Within r2SCAN+rVV10, RaPbF4 (P4/nmm) is found to have a computed monolayer bandgap E_g of 5.18 eV, a computed E_g,dir (monolayer) of 5.68 eV and a computed monolayer band gap with spin-orbit coupling of 5.10 eV.
Within hybrid DFT (HSE06), GdHBrCl (P-3m1) is found to have a computed monolayer bandgap E_g of 5.24 eV.